First-principles data

1. rhombohedral LiTaO$_3$, S$_{\mathrm{i}}$ migration, +2 charge state: r2SCAN meta-GGA energy barrier for three-dimensional migration 0.99 eV
2. Sb$_2$Se$_2$S in R$\bar{3}$m, vacancy-mediated Sb self-diffusion, ion charge: 3, path: the easiest: r²SCAN+rVV10 on a learned potential's paths diffusion energy barrier 0.85 eV
3. ordered crystalline InGaZnO$_4$, Si$_{\mathrm{i}}$ migration, +4 charge state: CCSD(T) embedded in RPA+ (remark: In r2SCAN a form with the displaced host atom further from the guest, or the host further rearranged, lies up to 0.4 eV below the lowest compact form; this method missed its lab check) migration energy E$_m$ parallel to [0 1 0] 1.93 eV
4. GaAs, migration of the Te$_{\mathrm{As}}$–V$_{\mathrm{As}}$ pair, -2 charge state: RPA+ on r²SCAN's orbitals (remark: this method missed its lab check) migration barrier in all three dimensions 3.13 eV
5. corundum Al$_2$O$_3$, Pd$_{\mathrm{i}}$ migration, neutral: RPA+ on r²SCAN's orbitals (remark: this method missed its lab check) E$_{mig}$ (within the (0 0 1) plane) 1.71 eV
6. GeO2, Cu migration by the interstitial mechanism, α-quartz, charge +1: CCSD(T) embedded in RPA+ (remark: this method missed its lab check) migration energy E$_m$ parallel to [0 0 1] 0.14 eV
7. α-quartz SiO$_2$, interstitial vanadium diffusion, +2 charge state, unpaired electrons: 3: CCSD(T) embedded in RPA+ (remark: this method missed its lab check) migration energy E$_m$ parallel to [0 0 1] 0.44 eV
8. ZnO, Mo$_{\mathrm{i}}$ migration, +4 charge state, unpaired electrons: 2: HSE06 hybrid DFT (remark: In r2SCAN a form with the displaced host atom further from the guest, or the host further rearranged, lies up to 0.8 eV below the lowest compact form; this method missed its lab check) E$_{mig}$ (within the (0 0 1) plane) 1.13 eV
9. orthorhombic Si$_2$N$_2$O, Hf$_{\mathrm{i}}$ migration, +2 charge state, unpaired electrons: 2: HSE06 hybrid DFT E$_{mig}$ along [0 0 1] 1.29 eV
10. BN in P63/mmc, Co migration by the interstitial mechanism, hexagonal, charge 0, unpaired electrons: 1: r2SCAN meta-GGA E$_{mig}$ within the (0 0 1) plane 0.05 eV
11. hexagonal La$_2$O$_3$, As$_{\mathrm{i}}$ migration, +3 charge state: RPA+ on HSE06's orbitals (remark: The lowest form's or the saddle's largest moves, in the smaller cell and then in HSE06, add up to over 0.8 Å, so HSE06's value is less sure; In earlier runs, with structures that HSE06 relaxed itself, its barrier was 1.93 eV, so r2SCAN's may not suit this or the later methods; this method missed its lab check) E$_{mig}$ (within the (0 0 1) plane) 2.49 eV
12. bulk 2H-MoS$_2$, F$_{\mathrm{i}}$ migration, -1 charge state: HSE06 hybrid DFT (remark: r2SCAN's barrier changed by -0.11 eV from the smaller supercell to the larger, so it may not be converged in the cell's size) E$_{mig}$ within the (0 0 1) plane 1.09 eV
13. CaF2, Al migration by the vacancy mechanism, fluorite-type, on Ca's site, paired with a vacancy of Ca, charge -1: r2SCAN meta-GGA (remark: this method missed its lab check) migration barrier in all three dimensions 1.56 eV
14. GaN, vacancy-mediated N self-diffusion, +3 charge state: r2SCAN meta-GGA (remark: not checked against measurements) hopping barrier ΔE$_m$ for the second-shortest site-to-site jump (3.18 Å) 2.53 eV
15. wurtzite BeO, Li$_{\mathrm{i}}$ migration, +1 charge state: RPA+ on r²SCAN's orbitals (remark: this method missed its lab check) E$_{mig}$ (within the (0 0 1) plane) 1.50 eV
16. zinc-blende BAs, Sn$_{\mathrm{i}}$ migration, neutral: r2SCAN meta-GGA (remark: this method missed its lab check) migration barrier in all three dimensions 2.75 eV